| formula | symmetry | system | theory | remark | result |
|---|---|---|---|---|---|
| hexagonal FeLa$_{3}$SiS$_{7}$ | P6$_{3}$ | - | r²SCAN | - | convex hull distance ΔE$_{hull}$ 44 meV atom⁻¹; E$_{coh}$ 5.31 eV atom⁻¹; mass density 4.49 g/cm3 |
| tetragonal In$_{3}$AuRh$_{4}$ | P4/mmm | - | r²SCAN | - | distance between the nearest rhodium and indium atoms 2.75 Å; distance between the nearest rhodium and gold atoms 2.78 Å |
| monoclinic Mo$_{5}$Ti | P2/m | - | r²SCAN+SOC | - | V/N 16 Å3/atom |
| orthorhombic Ru$_{2}$HoSiC | Cmcm | Mössbauer hyperfine parameters of 99Ru | r²SCAN | - | δ(Ru) relative to metallic Ru -0.11 mm/s; signed quadrupole coupling constant (QCC) of Ru -0.65 mm/s; zz component of the Ru electric-field-gradient tensor in its principal axis system -8.44 ×10²¹ V/m²; η of the EFG at Ru 0.49 |
| orthorhombic NiFeGd | Imma | - | r²SCAN | - | net magnetic moment μ 1.6 Bohr magnetons per atom |
| tetragonal ordered Na$_{0.6}$Li$_{0.4}$I$_{0.6}$Br$_{0.4}$ | I4/mmm | - | HSE | - | calculated minimum direct band gap 4.73 eV; calculated energy gap including spin-orbit interaction 4.37 eV; calculated min. direct gap (incl. SOC) 4.37 eV |
| orthorhombic V$_{2}$Nb$_{4}$Si$_{5}$ | Ibam | - | r²SCAN | - | reflectance at 450 nm 49 %; reflectance at 550 nm 49 %; reflectance at 633 nm 50 %; reflectance at 650 nm 50 % |
| rhombohedral IrFe$_{3}$Y$_{2}$ | R-3m | - | r²SCAN | - | heat of formation -0.3 eV atom⁻¹ |
| monoclinic C$_{6}$H$_{4}$BrNO | P2$_{1}$/c | - | r²SCAN+rVV10 | - | ⟨q$_{Bader}$⟩(C) 0.35 e; ⟨q$_{Bader}$⟩(H) 0.12 e; ⟨q$_{Bader}$⟩(O) -1.17 e; ⟨q$_{Bader}$⟩(N) -1.30 e; ⟨q$_{Bader}$⟩(Br) -0.10 e |
| In4N2PAs | P3m1 | - | PET-OMat-S (machine-learned potential) | without LO-TO splitting | highest optical phonon frequency at Γ 483 cm^-1 |
| rhombohedral Zn$_{2}$RhBa | R-3m | - | HSE03+SOC | - | V/N 24 Å3/atom |
| Sr2MgWO6 | Fm-3m | - | r²SCAN | - | average atomic basin volume of strontium from Bader analysis 16.0 Å³; average atomic basin volume of magnesium from Bader analysis 4.3 Å³; average atomic basin volume of tungsten from Bader analysis 8.3 Å³; average atomic basin volume of oxygen from Bader analysis 13.2 Å³ |
| orthorhombic Nb$_{2}$K$_{4}$S$_{11}$ | Pca2$_{1}$ | on the r2SCAN+rVV10 structure | r²SCAN0 | - | calculated E$_{g}$ 3.2 eV |
| triclinic MoGdO$_{4}$Br | P-1 | - | r²SCAN | - | convex hull distance ΔE$_{hull}$ 0.0 meV atom⁻¹; E$_{coh}$ 5.81 eV atom⁻¹; mass density 5.21 g/cm3 |
| monoclinic IrCoSb$_{6}$ | C2/m | - | r²SCAN | - | VB1–VB2 splitting 0.88 eV |
| orthorhombic SiSe | Pnma | - | r²SCAN+D4 | - | lattice contribution to the thermal conductivity along a at room temperature (Boltzmann transport, r2SCAN functional) 0.98 W m-1 K-1; κ$_{lat}$,b (300 K, BTE, r2SCAN) 7.40 W m-1 K-1; lattice contribution to the c-axis thermal conductivity at room temperature from Boltzmann transport theory at the r2SCAN level 2.39 W m-1 K-1; four-phonon contribution to the total scattering rate of heat-carrying phonons at room temperature (BTE, r2SCAN) 18.0 %; phonon mean free path at 50% cumulative lattice thermal conductivity at room temperature (BTE, r2SCAN) 10.2 nm; Tr(κ$_{L}$)/3 of the isotopically pure material at room temperature (BTE, r2SCAN functional) 3.67 W m-1 K-1 |